DFT results

Crystal & Symmetry & Case & Method & Remark & Result \\
\hline
PdRh$_{2}$Te$_{2}$ & #72 & - & r2SCAN meta-GGA & - & volume per atom 18.7 A^3/atom \\
Mg$_{4}$Pt$_{3}$Au & #166 & - & r2SCAN meta-GGA & - & density of states at the Fermi energy including spin-orbit interaction 0.34 per eV per atom \\
CaMnAl$_{9}$ & #194 & - & r2SCAN meta-GGA & - & electronic density of states at the Fermi level N(E$_{F}$) 0.38 per eV per atom \\
C$_{24}$H$_{16}$N$_{2}$ & #2 & - & r2SCAN+rVV10 & - & calculated VBM–CBM gap 1.69 eV \\
Ag2MgInF7 & Imma & - & r2SCAN meta-GGA & - & rate of change of the band gap with pressure -32.8 meV/GPa; calculated band gap volume deformation potential 2.36 eV; calculated change in the smallest direct energy gap per unit volumetric strain 2.35 eV; incompressibility K 72.1 GPa \\
Y$_{3}$MgRuIr$_{2}$Zn$_{2}$ & #38 & - & r2SCAN meta-GGA & - & C11 144 GPa; C12 98.6 GPa; C13 92.2 GPa; C22 157 GPa; C23 72.1 GPa; C33 158 GPa \\
In$_{2}$TeS & #31 & -1.2% axial strain in the [001] direction & GGA-PBEsol & - & lowest optical-branch frequency at the BZ center (negative for an imaginary mode) 30.70 1/cm; directionally averaged lattice thermal conductivity κ$_{L}$ at 300 K 2.076 W/mK; mean phonon thermal conductivity κ$_{ph}$ at 300 K, excluding phonon-isotope scattering 2.086 W/mK \\
3R-WSe$_{2}$ & - & W-on-Se antisite defect (W$_\text{Se}$), position 3a, x/a = 0, y/b = 0, z/c = 0.42 & r2SCAN+rVV10 with HSE06 band edges & - & zero-phonon line energy E$_{ZPL}$ for capture of an electron by the defect with charge +1 0.89 eV; E$_{rel}$ (e⁻ capture at q = +1) 0.06 eV; luminescence band maximum for radiative capture of an electron by the defect with charge +1 0.83 eV; PL FWHM (300 K, electron capture, initial charge +1) 0.14 eV \\
ScIn4GaN6 & C2/m & - & HSE06 hybrid DFT & - & calculated VBM–CBM gap 1.58 eV \\
orthorhombic MoPO4 & Cmcm & - & HSE06 hybrid DFT & not the ground state & calculated largest spacing between adjacent energy levels near the Fermi level 2.385 eV; calculated E$_{LUMO}$ − E$_{HOMO}$ 2.385 eV; maximum local spin moment 2.009 μ_B \\
Sr6Mn5O15 & R32 & - & r2SCAN+U & - & energy above the hull (EAH) 17 meV atom⁻¹; ρ 5.16 g/cm^3 \\
CsNp(AsO$_{4}$)$_{2}$ & #147 & - & r2SCAN+U & - & Np magnetic moment 1.86 μ_B \\
CuPO3 & R-3 & - & r2SCAN meta-GGA & - & ρ 3.08 g/cm^3 \\
Ca$_{2}$Rh$_{3}$CuSn$_{4}$ & #115 & - & r2SCAN meta-GGA & - & electronic density of states at the Fermi level N(E$_{F}$) 0.54 per eV per atom \\
Ba2SrGe2 & Immm & - & r2SCAN meta-GGA & - & partial DOS of Ba 5d states at E$_{F}$ per eV and Ba atom 0.072; partial DOS of Sr 4d states at E$_{F}$ per eV and Sr atom 0.064; partial DOS of Ge 4s states at E$_{F}$ per eV and Ge atom 0.004; partial DOS of Ge 4p states at E$_{F}$ per eV and Ge atom 0.13 \\
YbTe2 & P4/nmm & - & r2SCAN+rVV10 & - & Bader volume averaged over Yb sites 16.9 Å³; Bader volume averaged over Te sites 35.0 Å³ \\